DFT results

When CuF [F-43m] is calculated with revPBE+D3, the net moment is 0.00 μB/formula unit.

When CePO$_4$ [P6$_2$22] is calculated with r2SCAN+U, the total spin moment is 0.33 μB/formula unit.

When Fe8Al [I4/mmm] is calculated with mBEEF, the magnetic moment is 20.30 μB/formula unit.

We ran rev-vdW-DF2 on Zr2NBr2 [P-3m1] and found that its magnetic moment per formula unit is 0.00 μB.

We ran HSEsol on Mn$_3$SnAs [R-3m] (remark: not the ground state) and found that its total magnetic moment is 0.00 μB/formula unit.

We ran PBEsol+SOC on Ta$_3$TiMn$_8$In$_4$ [Pm-3m] (remark: doubtful; another spin order may be lower) and found that its net magnetic moment is 8.86 μB per formula unit.

We ran hybrid DFT (HSE06) on LaEuP$_2$O$_8$ [I-4m2] (remark: another spin order may be lower) and found that its total spin moment is 6.0 μB/formula unit.

When Sc$_3$InS$_6$ [R3] is calculated with DFT (r2SCAN), the total spin moment per formula unit is 0.00 μB.

We ran DFT (r2SCAN) on Mg3B18C2 [R-3m] and found that its total magnetic moment is 0.00 μB per formula unit.

We ran DFT (r2SCAN) on YCo5 [P6/mmm] and found that its total spin moment is 7.94 μB/formula unit.

We ran r2SCAN+rVV10 on Pt$_3$Ga$_2$Sb [Cmcm] and found that its magnetic moment per formula unit is 0.00 μB.

When Cs$_2$CO$_3$ [P2$_1$/c] is calculated with DFT (r2SCAN), the net magnetic moment is 0.00 μB per formula unit.

When TiFeCo2Al2 [P-3m1] is calculated with DFT-PBE, the net magnetic moment is 0.00 μB per formula unit.

We ran DFT (r2SCAN) on Li7Nd2Te6 [R3m] (remark: 4f moments left out) and found that its total magnetic moment is 0.00 μB per formula unit.

We ran r2SCAN+U on CrHfSbO6 [Pnc2] and found that its total magnetic moment is 0.00 μB per formula unit.

When ZnPt$_2$O$_5$ [Cc] is calculated with hybrid DFT (HSE06), the net magnetic moment is 0.00 μB per formula unit.